Calculated properties

ZrNb₃Mn₆Fe₂ intermetallic (P3m1, no. 156), double counting: fixed, bands: r2scan, kelvin: 600 by r2SCAN+DMFT at 600 K with a fixed double counting -> minimum of the magnetic-ion character at the VBM and at the CBM (DMFT, 0 if gapless or if the gap is set by a wide band) 0.00 %